{"formula": "CuPSe", "sg": "No. 62", "xc": "r²SCAN-L", "electronic density of states near the Fermi level (within about 0.4 eV) [states/eV per atom]": 0.199}
{"formula": "Cu10InSn", "sg": "No. 12", "case": "under biaxial strain of -1.6% in the (010) plane", "xc": "HSE12s", "electronic density of states near the Fermi level (within about 0.4 eV) [states/eV per atom]": 0.209}
{"formula": "Pt8CuAg3Ga4", "sg": "No. 71", "xc": "SG4", "electronic density of states near the Fermi level (within about 0.4 eV) [states/eV per atom]": 0.274}
{"formula": "HfScRu", "sg": "No. 51", "case": "(2,2) superlattice", "xc": "TASK", "electronic density of states near the Fermi level (within about 0.4 eV) [states/eV per atom]": 0.648}
{"formula": "Ru2Ag2Co", "sg": "No. 160", "case": "moments aligned in the same direction", "xc": "r²SCAN", "electronic density of states near the Fermi level (within about 0.4 eV) [states/eV per atom]": 0.772, "spin polarisation near the Fermi level [%]": -15.26, "maximum local spin moment [μ_B]": 2.002}
{"formula": "MnFeCu2Te4", "sg": "No. 111", "xc": "PBEsol+SOC", "remark": "not the ground state", "electronic density of states near the Fermi level (within about 0.4 eV) [states/eV per atom]": 0.732, "maximum local spin moment [μ_B]": 3.092, "largest single-atom μ_orb (magnitude) [μ_B]": 0.194}
{"formula": "Ag3Pt5", "sg": "No. 38", "xc": "HSE", "electronic density of states near the Fermi level (within about 0.4 eV) [states/eV per atom]": 0.481}
{"formula": "Sc8As3Se4", "sg": "C2/m", "xc": "MVS", "electronic density of states near the Fermi level (within about 0.4 eV) [states/eV per atom]": 0.457}
{"formula": "D011 NiAl3", "case": "Al-site Cd (Cd_{Al}) (3-fold site), 1 in every 24 substituted", "xc": "GGA-PBEsol", "electronic density of states near the Fermi level (within about 0.4 eV) [states/eV per atom]": 0.306}
{"formula": "Sn5SSe8Te", "sg": "No. 156", "xc": "LDA", "electronic density of states near the Fermi level (within about 0.4 eV) [states/eV per atom]": 0.158}
{"formula": "PdPtPTe3", "sg": "No. 12", "xc": "GGA-PBEsol", "electronic density of states near the Fermi level (within about 0.4 eV) [states/eV per atom]": 0.370, "E_mix (ref. Pd2PTe3 and Pt2PTe3, both P-3m1) [meV atom⁻¹]": 6.120}
{"formula": "NbRe3S4Se4", "sg": "No. 187", "xc": "r²SCAN+D3(BJ)", "electronic density of states near the Fermi level (within about 0.4 eV) [states/eV per atom]": 0.637}
{"formula": "gupeiite (Fe3Si)", "case": "nonmagnetic calculation", "xc": "r²SCAN", "electronic density of states near the Fermi level (within about 0.4 eV) [states/eV per atom]": 2.139}
{"formula": "CoNiGaHg", "sg": "Pmmm", "xc": "r²SCAN+rVV10", "electronic density of states near the Fermi level (within about 0.4 eV) [states/eV per atom]": 0.697}
{"formula": "MoAl5", "sg": "P321", "xc": "GGA-PBEsol", "electronic density of states near the Fermi level (within about 0.4 eV) [states/eV per atom]": 0.231}
{"formula": "SnGe3Si10", "sg": "No. 160", "case": "Ge-site Sb (Sb_{Ge}) (site 2 of 3), 1 in every 9 substituted", "xc": "optB88-vdW", "electronic density of states near the Fermi level (within about 0.4 eV) [states/eV per atom]": 0.166}
{"formula": "PdCoO2 delafossite", "xc": "optB86b-vdW", "electronic density of states near the Fermi level (within about 0.4 eV) [states/eV per atom]": 0.296}
{"formula": "Nb2In5", "sg": "No. 127", "xc": "r²SCAN", "electronic density of states near the Fermi level (within about 0.4 eV) [states/eV per atom]": 0.412}
{"formula": "MnAl", "sg": "No. 221", "xc": "r²SCAN-L", "electronic density of states near the Fermi level (within about 0.4 eV) [states/eV per atom]": 0.750, "spin polarisation near the Fermi level [%]": -23.97, "maximum local spin moment [μ_B]": 2.964, "experimental value": "MnAl (τ, P4/mmm): ordered moment 1.94 μB (for Mn)"}
{"formula": "TaNb6WC4", "sg": "No. 156", "case": "under biaxial strain of +0.5% in the (0001) plane", "xc": "r²SCAN-L", "electronic density of states near the Fermi level (within about 0.4 eV) [states/eV per atom]": 0.422}
{"formula": "ZrB12", "sg": "No. 225", "case": "under biaxial strain of +2.4% in the (111) plane", "xc": "OFR2", "electronic density of states near the Fermi level (within about 0.4 eV) [states/eV per atom]": 0.105, "elastic strain energy [meV atom⁻¹]": 16.09, "average in-plane stress (σxx + σyy)/2 (tensile > 0) [GPa]": 13.47}
{"formula": "Y6P3Te2S", "sg": "No. 12", "xc": "r²SCAN", "electronic density of states near the Fermi level (within about 0.4 eV) [states/eV per atom]": 0.333, "highest zone-center phonon frequency of the computed cell [cm-1]": 319.2, "E_mix (ref. Y2PTe and Y2PS, both R-3m) [meV atom⁻¹]": 31.70}
{"formula": "TaRuCoGa", "sg": "No. 111", "xc": "SOGGA", "electronic density of states near the Fermi level (within about 0.4 eV) [states/eV per atom]": 0.514, "spin polarisation near the Fermi level [%]": 20.21, "maximum local spin moment [μ_B]": 0.914}
{"formula": "Zr6AgIn", "sg": "No. 200", "xc": "r²SCAN+D3(BJ)-ATM", "electronic density of states near the Fermi level (within about 0.4 eV) [states/eV per atom]": 0.913}
{"formula": "Sc3GaO", "sg": "No. 221", "case": "neutral Ga-on-Sc antisite (Ga_{Sc}), 40-atom host supercell", "xc": "GGA-PBEsol", "electronic density of states near the Fermi level (within about 0.4 eV) [states/eV per atom]": 0.604}
{"formula": "Sc4Ge2Sb", "sg": "No. 122", "case": "Sb-site Bi (Bi_{Sb}), 1 in every 4 substituted", "xc": "SCAN+rVV10", "electronic density of states near the Fermi level (within about 0.4 eV) [states/eV per atom]": 0.720}
{"formula": "V2WMoS8", "sg": "No. 156", "xc": "rVV10", "electronic density of states near the Fermi level (within about 0.4 eV) [states/eV per atom]": 0.248, "spin polarisation near the Fermi level [%]": -34.75, "maximum local spin moment [μ_B]": 0.788}
{"formula": "Hf6PtAl2", "sg": "No. 189", "case": "neutral H at an interstitial site (H_{i}), 27-atom host supercell", "xc": "HSE", "electronic density of states near the Fermi level (within about 0.4 eV) [states/eV per atom]": 0.532}
{"formula": "Zr3Pd2In", "sg": "No. 123", "xc": "AM05", "electronic density of states near the Fermi level (within about 0.4 eV) [states/eV per atom]": 0.924}
{"formula": "InCu5", "sg": "No. 6", "xc": "r²SCAN", "electronic density of states near the Fermi level (within about 0.4 eV) [states/eV per atom]": 0.295}
{"formula": "B2 NiAl", "sg": "No. 221", "xc": "WC", "electronic density of states near the Fermi level (within about 0.4 eV) [states/eV per atom]": 0.444}
{"formula": "Ni11Si5", "sg": "Pm-3m", "xc": "HSE", "electronic density of states near the Fermi level (within about 0.4 eV) [states/eV per atom]": 0.353}